With DFT-r2SCAN, we obtain for the (10-10) surface of C14 HfFe2 [P63/mmc] (ending in Hf2Fe over 2 Fe) a moment within spheres of topmost atoms (Fe) of 2.93 μB and a moment within spheres of topmost atoms (Hf) of 0.53 μB. With DFT-r2SCAN, we obtain for TiPt12Ga3 [P4/mmm] a mean interband ε2 from 800 to 2500 nm of 30. With r2SCAN shifted to the HSE06 gap, we obtain for Cu7P12S9Br7 [P63mc] a refractive index at long wavelengths of 2.45, an electronic permittivity of 6.02, a refractive index at 589 nm of 2.64, a birefringence at long wavelengths of 0.179, a birefringence at 589 nm of 0.253 and an onset of direct absorption at 1 per μm of 2.83 eV. With DFT-r2SCAN, we obtain for Pd3In2 [P63/mmc] an electrons per atom (filled shells, Pd 4d) of 9.3, a band centre from the Fermi level (filled shells, Pd 4d) of -3.00 eV, an electrons per atom (filled shells, In 5s) of 1.2, a band centre from the Fermi level (filled shells, In 5s) of -5.56 eV, an electrons per atom (filled shells, In 5p) of 1.8 and a band centre from the Fermi level (filled shells, In 5p) of -3.43 eV. With r2SCAN+rVV10, against HSE06's band edges, we obtain for C(N) in HfZrN2IBr [Pm] a peak energy of the acceptor's emission of 1.93 eV and a defect's classical barrier to capture of 2.97 eV. With DFT-r2SCAN, we obtain for V4Mo3Ir [P4/mmm] a bulk modulus of 255 GPa. Experimentally, ZrS2 (P-3m1) has a refractive index of 3.14 (at 589 nm, middle principal value). With PBE0, we obtain for 1T-zirconium(IV) sulfide [P-3m1] (remark: of the electrons alone, at long wavelengths) a refractive index of 2.46 and a birefringence of 0.903. Calculations on Y2Ni2Al [Immm] with DFT-PBEsol yield a computed band gap of 0.00 eV. Calculations on CaY2ScBi4 [P2/m] with r2SCAN+rVV10 yield a nearest neighbours (Sc–Bi) of 3.06 Å, a nearest neighbours (Y–Bi) of 3.10 Å and a nearest neighbours (Ca–Bi) of 3.14 Å. With DFT-r2SCAN, we obtain for NaBa3SbO6 [R-3c] (at 600 K) a frequency below which heat is carried in 100 nm grains (50%) of 55 cm-1 and a frequency below which heat is carried in 100 nm grains (90%) of 204 cm-1. Calculations on BaPtAsO6 [P312] with DFT-r2SCAN yield a colour CIELAB (L*) of 43, a colour CIELAB (a*) of 9, a colour CIELAB (b*) of 0.00 and a colour CIELAB (C*) of 9. With r2SCAN+rVV10, we obtain for Rb3Pb2CeSe6 [C2/m] a plasma frequency of 1.49 eV, a rms Fermi velocity of 2.12 ×10⁵ m/s, a resistivity times mean free path of 49.8 ×10⁻¹⁶ Ω m², a lowest plasma frequency of 0.22 eV, a highest plasma frequency of 1.83 eV and a resistivity times mean free path along best axis of 32.9 ×10⁻¹⁶ Ω m².